First-principles data

| Compound | Symmetry | Case | Method | Result |
|---|---|---|---|---|
| Co₄Rh | I4/m | - | PBEsol+DMFT | coefficient of the T-linear term in the electronic heat capacity 65.85 mJ/(mol K²) |
| LaNiPdGe2 | I-4m2 | - | r2SCAN meta-GGA | formation energy relative to the convex hull 51 meV atom⁻¹; energy of cohesion 4.85 eV per atom; Fermi-level density of states 0.63 per eV per atom; band-structure Sommerfeld coefficient γ_band 7.45 mJ/(mol K²); density ρ 8.08 g/cm^3 |
| Ge₂InY | P4/mmm | - | r2SCAN meta-GGA | formation energy relative to the convex hull 101 meV atom⁻¹; energy of cohesion 3.99 eV per atom; Fermi-level density of states 0.45 per eV per atom; band-structure Sommerfeld coefficient γ_band 4.20 mJ/(mol K²); density ρ 6.77 g/cm^3 |
| CoPd₃Zr₈ | P4/mmm | in the Ti₈CoPd₃ lattice | PBEsol+DMFT | coefficient of the T-linear term in the electronic heat capacity 25.97 mJ/(mol K²) |
| AlTaZn₂ | P4/mmm | - | r2SCAN meta-GGA | formation energy relative to the convex hull 43 meV atom⁻¹; energy of cohesion 3.83 eV per atom; Fermi-level density of states 0.20 per eV per atom; band-structure Sommerfeld coefficient γ_band 1.88 mJ/(mol K²); density ρ 9.43 g/cm^3; SOC-corrected formation energy -0.208 eV per atom |
| Sc₅ZnZr₄ | P4/mmm | - | r2SCAN meta-GGA | formation energy relative to the convex hull 56 meV atom⁻¹; energy of cohesion 4.48 eV per atom; Fermi-level density of states 1.02 per eV per atom; band-structure Sommerfeld coefficient γ_band 24.0 mJ/(mol K²); density ρ 4.79 g/cm^3 |
| OOsPY | P4/nmm | - | r2SCAN meta-GGA | formation energy relative to the convex hull 14 meV atom⁻¹; energy of cohesion 6.68 eV per atom; Fermi-level density of states 0.19 per eV per atom; band-structure Sommerfeld coefficient γ_band 1.76 mJ/(mol K²); density ρ 8.63 g/cm^3; SOC-corrected formation energy -2.049 eV per atom |
| stoichiometric AgZn | - | - | r2SCAN meta-GGA | volume change vs. the unreacted elements -2.30 %; enthalpy of formation -5.98 kJ/mol; energy with respect to the most stable combination of other phases -0.40 kJ/mol; tensile modulus 63.000 GPa; bulk modulus (K) 107.6 GPa; shear modulus G 22.5 GPa |